DFT results

NaCl-type SnS, hole carriers
functional: r2SCAN + spin-orbit coupling
remark: The undoped crystal's own electrons and holes change the coefficient by 10 μV/K or more up to 10¹⁹ per cm³ at 300 K, up to 10²⁰ at 600 K and up to 10²⁰ at 900 K, and the second set's often at heavier doping and lower temperature too. Those values, of which some even have their sign reversed, hang on the gap, and on giving electrons and holes the same relaxation time. r2SCAN usually makes a gap too narrow. HSE06 gives these bands a gap of 0.15 eV
largest ratio of power factor to scattering time at 300 K: 17 ×10¹⁰ W/(m K² s)
largest ratio of power factor to scattering time at 600 K: 53 ×10¹⁰ W/(m K² s)
largest ratio of power factor to scattering time at 900 K: 100 ×10¹⁰ W/(m K² s)

Rb2H7P3O9 [P-1, No. 2], hole carriers
functional: HSE06 + spin-orbit coupling
remark: The holes are so heavy that they may hop rather than move in bands, which the calculation assumes
largest ratio of power factor to scattering time at 300 K: 4.5 ×10¹⁰ W/(m K² s)
largest ratio of power factor to scattering time at 600 K: 3.9 ×10¹⁰ W/(m K² s)
largest ratio of power factor to scattering time at 900 K: 3.4 ×10¹⁰ W/(m K² s)

Bi2ZnTiO6 [Cm, No. 8], hole carriers
functional: r2SCAN + spin-orbit coupling
largest ratio of power factor to scattering time at 300 K: 6.1 ×10¹⁰ W/(m K² s)
largest ratio of power factor to scattering time at 600 K: 12 ×10¹⁰ W/(m K² s)
largest ratio of power factor to scattering time at 900 K: 17 ×10¹⁰ W/(m K² s)

Sr2LaSbO6 [P21/c, No. 14], hole carriers
functional: HSE06 + spin-orbit coupling
largest ratio of power factor to scattering time at 300 K: 12 ×10¹⁰ W/(m K² s)
largest ratio of power factor to scattering time at 600 K: 17 ×10¹⁰ W/(m K² s)
largest ratio of power factor to scattering time at 900 K: 20 ×10¹⁰ W/(m K² s)

PbSnS3 [Pnma], holes
functional: HSE06 + spin-orbit coupling
largest ratio of power factor to scattering time at 300 K: 7.7 ×10¹⁰ W/(m K² s)
largest ratio of power factor to scattering time at 600 K: 16 ×10¹⁰ W/(m K² s)
largest ratio of power factor to scattering time at 900 K: 23 ×10¹⁰ W/(m K² s)

Li2UMo2O10 [P-1], electrons
functional: HSE06 + spin-orbit coupling
remark: The electrons are so heavy that they may hop rather than move in bands, which the calculation assumes
largest ratio of power factor to scattering time at 300 K: 6.0 ×10¹⁰ W/(m K² s)
largest ratio of power factor to scattering time at 600 K: 4.2 ×10¹⁰ W/(m K² s)
largest ratio of power factor to scattering time at 900 K: 3.1 ×10¹⁰ W/(m K² s)

Zn2SiTe4 [I-42m, No. 121], hole carriers
functional: r2SCAN + spin-orbit coupling
largest ratio of power factor to scattering time at 300 K: 9.2 ×10¹⁰ W/(m K² s)
largest ratio of power factor to scattering time at 600 K: 27 ×10¹⁰ W/(m K² s)
largest ratio of power factor to scattering time at 900 K: 45 ×10¹⁰ W/(m K² s)

Cs2PdI2Cl4 [I4/mmm, No. 139], hole carriers
functional: HSE06 + spin-orbit coupling
maximum power factor divided by relaxation time at 300 K with a Seebeck coefficient magnitude of at least 100 μV/K: 12 ×10¹⁰ W/(m K² s)

ZnSb2O4 [P42/mbc], holes
functional: r2SCAN + spin-orbit coupling
largest ratio of power factor to scattering time at 300 K: 20 ×10¹⁰ W/(m K² s)
largest ratio of power factor to scattering time at 600 K: 39 ×10¹⁰ W/(m K² s)
largest ratio of power factor to scattering time at 900 K: 44 ×10¹⁰ W/(m K² s)

irarsite (IrAsS) [P213, No. 198], hole carriers
functional: HSE06 + spin-orbit coupling
largest ratio of power factor to scattering time at 300 K: 17 ×10¹⁰ W/(m K² s)
largest ratio of power factor to scattering time at 600 K: 51 ×10¹⁰ W/(m K² s)
largest ratio of power factor to scattering time at 900 K: 78 ×10¹⁰ W/(m K² s)

CsBaPS4 [Pnma, No. 62], free carriers (electrons)
functional: r2SCAN + spin-orbit coupling
largest ratio of power factor to scattering time at 300 K: 3.4 ×10¹⁰ W/(m K² s)
largest ratio of power factor to scattering time at 600 K: 9.0 ×10¹⁰ W/(m K² s)
largest ratio of power factor to scattering time at 900 K: 15 ×10¹⁰ W/(m K² s)

Li4NCl [R-3m, No. 166], hole carriers
functional: HSE06 + spin-orbit coupling
largest ratio of power factor to scattering time at 300 K: 17 ×10¹⁰ W/(m K² s)
largest ratio of power factor to scattering time at 600 K: 34 ×10¹⁰ W/(m K² s)
largest ratio of power factor to scattering time at 900 K: 48 ×10¹⁰ W/(m K² s)

MgCd4S5 [R3m], holes
functional: r2SCAN + spin-orbit coupling
largest ratio of power factor to scattering time at 300 K: 6.4 ×10¹⁰ W/(m K² s)
largest ratio of power factor to scattering time at 600 K: 21 ×10¹⁰ W/(m K² s)
largest ratio of power factor to scattering time at 900 K: 40 ×10¹⁰ W/(m K² s)

CaFe2O4-type SrSc2O4, free carriers (electrons)
functional: r2SCAN + spin-orbit coupling
largest ratio of power factor to scattering time at 300 K: 4.6 ×10¹⁰ W/(m K² s)
largest ratio of power factor to scattering time at 600 K: 13 ×10¹⁰ W/(m K² s)
largest ratio of power factor to scattering time at 900 K: 22 ×10¹⁰ W/(m K² s)

SrIn2N2 [P63/mmc, No. 194], free carriers (electrons)
functional: r2SCAN + spin-orbit coupling
remark: The undoped crystal's own electrons and holes change the coefficient by 10 μV/K or more up to 10¹⁸ per cm³ at 900 K, and the second set's often at heavier doping and lower temperature too. Those values hang on the gap, and on giving electrons and holes the same relaxation time. r2SCAN usually makes a gap too narrow. HSE06 gives these bands a gap of 1.12 eV
largest ratio of power factor to scattering time at 300 K: 1.4 ×10¹⁰ W/(m K² s)
largest ratio of power factor to scattering time at 600 K: 3.8 ×10¹⁰ W/(m K² s)
largest ratio of power factor to scattering time at 900 K: 6.5 ×10¹⁰ W/(m K² s)

anti-CdCl2-type Cs2O [R-3m, No. 166], free carriers (electrons)
functional: r2SCAN + spin-orbit coupling
largest ratio of power factor to scattering time at 300 K: 2.5 ×10¹⁰ W/(m K² s)
largest ratio of power factor to scattering time at 600 K: 6.8 ×10¹⁰ W/(m K² s)
largest ratio of power factor to scattering time at 900 K: 12 ×10¹⁰ W/(m K² s)